Computed values

Within DFT (r2SCAN), MnNiPdPt (Pmmm) is found to have an energy above hull of 31 meV/atom, a cohesive energy of 4.79 eV/atom, a states at Fermi level of 0.56 per eV per atom, an unenhanced Sommerfeld coefficient of 5.28 mJ/(mol K²), a density of 12.51 g/cm³ and a formation energy with spin-orbit coupling of -0.365 eV/atom. Within DFT (r2SCAN), rhombohedral LaMg₂Ag₂Sn₂ (No. 166) is found to have an energy above hull of 14 meV/atom, a cohesive energy of 3.24 eV/atom, a states at Fermi level of 0.29 per eV per atom, an unenhanced Sommerfeld coefficient of 4.76 mJ/(mol K²), a density of 6.54 g/cm³ and a formation energy with spin-orbit coupling of -0.441 eV/atom. monoclinic SrP₃ (No. 12) was studied in DFT (r2SCAN), where its energy above hull equals 0.0 meV/atom, its cohesive energy equals 3.77 eV/atom, its states at Fermi level equals 0.006 per eV per atom, its unenhanced Sommerfeld coefficient equals 0.056 mJ/(mol K²) and its density equals 3.36 g/cm³. cubic CoNi₇ (No. 225) was studied in PBEsol+DMFT, where its electronic heat capacity coefficient γ equals 197.60 mJ/(mol K²). Within r²SCAN+U+rVV10, monoclinic Tl₂MnI₂Br₄ (No. 12) is found to have an energy above hull of 128 meV/atom, a states at Fermi level of 0.03 per eV per atom, an unenhanced Sommerfeld coefficient of 0.54 mJ/(mol K²), a density of 5.99 g/cm³ and a formation energy with spin-orbit coupling of -0.690 eV/atom. cubic Ta₃Cr₃N (No. 227) was studied in DFT (r2SCAN), where its isochoric heat capacity (50 K) equals 30.8 J/(mol K), its isochoric heat capacity (100 K) equals 84.7 J/(mol K), its isochoric heat capacity (200 K) equals 133.7 J/(mol K), its isochoric heat capacity (298 K) equals 151.9 J/(mol K), its isochoric heat capacity (600 K) equals 168.0 J/(mol K) and its isochoric heat capacity (1000 K) equals 172.2 J/(mol K). Within PBEsol+DMFT, trigonal VCr₂Rh₉ (No. 164) is found to have an electronic heat capacity coefficient γ of 84.42 mJ/(mol K²). Within DFT (r2SCAN), orthorhombic Sc₃Ni₄Ge₂Si₂ (No. 71) is found to have an energy above hull of 0.0 meV/atom, a cohesive energy of 5.20 eV/atom, a states at Fermi level of 0.41 per eV per atom, an unenhanced Sommerfeld coefficient of 10.7 mJ/(mol K²) and a density of 5.97 g/cm³. Within DFT (r2SCAN), BiCuOTe (P4/nmm) is found to have an isochoric heat capacity (50 K) of 44.4 J/(mol K), an isochoric heat capacity (100 K) of 69.6 J/(mol K), an isochoric heat capacity (200 K) of 88.0 J/(mol K), an isochoric heat capacity (298 K) of 94.0 J/(mol K), an isochoric heat capacity (600 K) of 98.4 J/(mol K) and an isochoric heat capacity (1000 K) of 99.2 J/(mol K). rhombohedral Mg₂SeBr₂ (No. 166) was studied in r²SCAN+rVV10, where its isochoric heat capacity (50 K) equals 40.0 J/(mol K), its isochoric heat capacity (100 K) equals 82.5 J/(mol K), its isochoric heat capacity (200 K) equals 110.5 J/(mol K), its isochoric heat capacity (298 K) equals 118.0 J/(mol K), its isochoric heat capacity (600 K) equals 123.0 J/(mol K) and its isochoric heat capacity (1000 K) equals 124.0 J/(mol K). Within PBEsol+DMFT, trigonal Hf₂SnV₂Se₁₀ (No. 164) is found to have an electronic heat capacity coefficient γ of 86.51 mJ/(mol K²). Within PBEsol+DMFT, orthorhombic HfWNb₂C₄ (No. 47) is found to have an electronic heat capacity coefficient γ of 6.096 mJ/(mol K²). Within DFT (r2SCAN), cubic Mg₃Rh₂Ga (No. 227) is found to have an energy above hull of 0.0 meV/atom, a cohesive energy of 3.69 eV/atom, a states at Fermi level of 0.34 per eV per atom, an unenhanced Sommerfeld coefficient of 4.80 mJ/(mol K²) and a density of 5.78 g/cm³. V3Pt5 (P2/m) (on the lattice of Mn3Pt5) was studied in PBEsol+DMFT, where its electronic heat capacity coefficient γ equals 35.000 mJ/(mol K²). tetragonal Ti₄FeAu (No. 123) was studied in PBEsol+DMFT, where its electronic heat capacity coefficient γ equals 9.108 mJ/(mol K²). Within DFT (r2SCAN), tetragonal CrNi₈ (No. 139) is found to have an energy above hull of 30 meV/atom, a cohesive energy of 4.49 eV/atom, a states at Fermi level of 1.06 per eV per atom, an unenhanced Sommerfeld coefficient of 22.59 mJ/(mol K²) and a density of 8.96 g/cm³. Within r²SCAN+rVV10, tetragonal VWSb (No. 139) is found to have an energy above hull of 147 meV/atom, a cohesive energy of 5.41 eV/atom, a states at Fermi level of 0.39 per eV per atom, an unenhanced Sommerfeld coefficient of 2.79 mJ/(mol K²), a density of 10.31 g/cm³ and a formation energy with spin-orbit coupling of -0.028 eV/atom. Within DFT (r2SCAN), tetragonal CoPt₄ (No. 87) is found to have an energy above hull of 38 meV/atom, a cohesive energy of 5.57 eV/atom, a states at Fermi level of 0.89 per eV per atom, an unenhanced Sommerfeld coefficient of 10.55 mJ/(mol K²), a density of 19 g/cm³ and a formation energy with spin-orbit coupling of -0.067 eV/atom. Within DFT (r2SCAN), monoclinic VMoPd₃ (No. 12) is found to have an energy above hull of 100 meV/atom, a cohesive energy of 4.64 eV/atom, a states at Fermi level of 0.81 per eV per atom, an unenhanced Sommerfeld coefficient of 9.55 mJ/(mol K²) and a density of 10.48 g/cm³. Within DFT (r2SCAN), orthorhombic ZnGaAl (No. 38) is found to have an energy above hull of 59 meV/atom, a cohesive energy of 2.57 eV/atom, a states at Fermi level of 0.33 per eV per atom, an unenhanced Sommerfeld coefficient of 2.31 mJ/(mol K²) and a density of 5.51 g/cm³. Within DFT (r2SCAN), tetragonal Mg₃Pd₂Au (No. 123) is found to have an energy above hull of 5 meV/atom, a cohesive energy of 3.47 eV/atom, a states at Fermi level of 0.33 per eV per atom, an unenhanced Sommerfeld coefficient of 4.68 mJ/(mol K²), a density of 8.19 g/cm³ and a formation energy with spin-orbit coupling of -0.680 eV/atom. Within PBEsol+DMFT, monoclinic Mn₅B₂ (No. 15) is found to have an electronic heat capacity coefficient γ of 37.891 mJ/(mol K²). Within r²SCAN, quasi-harmonic to first order, at constant pressure, with the electrons' part, if any, CaNi4B (P6/mmm) is found to have a heat capacity at constant pressure at 300 K by r2SCAN of 135.6 J/(mol K). Within PET-OMat, harmonic, at constant volume, on a structure that the potential relaxed and DFT didn't, orthorhombic LiGdHfO₄ (No. 62) is found to have a harmonic heat capacity at 298 K by a learned potential of 137.9 J/(mol K). orthorhombic NiMn₂Se₅ (No. 63) was studied in r²SCAN+rVV10, where its energy above hull equals 85 meV/atom, its cohesive energy equals 3.70 eV/atom, its states at Fermi level equals 0.31 per eV per atom, its unenhanced Sommerfeld coefficient equals 5.76 mJ/(mol K²) and its density equals 5.62 g/cm³. Within DFT (r2SCAN), tetragonal La₅Mg₄In (No. 123) is found to have an energy above hull of 21 meV/atom, a cohesive energy of 3.12 eV/atom, a states at Fermi level of 1.04 per eV per atom, an unenhanced Sommerfeld coefficient of 24.6 mJ/(mol K²) and a density of 4.78 g/cm³. orthorhombic Cs₂Ni₃S₄ (No. 69) was studied in DFT (r2SCAN), where its isochoric heat capacity (50 K) equals 67.5 J/(mol K), its isochoric heat capacity (100 K) equals 124.2 J/(mol K), its isochoric heat capacity (200 K) equals 183.6 J/(mol K), its isochoric heat capacity (298 K) equals 203.4 J/(mol K), its isochoric heat capacity (600 K) equals 218.7 J/(mol K) and its isochoric heat capacity (1000 K) equals 222.3 J/(mol K). B₂₆Co₄₉Fe₂₅ amorphous alloy was studied in DFT (r2SCAN) (remark: a learned potential made the glass), where its vibrational entropy at 300 K equals 2.84 k_B per atom and its zero-point energy equals 52.5 meV/atom. Within PBEsol+DMFT, a (110) slab of Z-phase NbCrN (4.2 Å film) is found to have an electronic heat capacity coefficient γ of 5.688 mJ/(mol K²). Within PBEsol+DMFT, orthorhombic TaFe₂B (No. 63) is found to have an electronic heat capacity coefficient γ of 32.920 mJ/(mol K²). Within r²SCAN, harmonic, at constant volume, orthorhombic IrPS (No. 31) is found to have a harmonic heat capacity at 298 K by r2SCAN of 61.8 J/(mol K). Within DFT (r2SCAN), monoclinic MnCoP₂ (No. 11) is found to have an energy above hull of 52 meV/atom, a cohesive energy of 4.21 eV/atom, a states at Fermi level of 0.44 per eV per atom, an unenhanced Sommerfeld coefficient of 4.12 mJ/(mol K²) and a density of 6.27 g/cm³.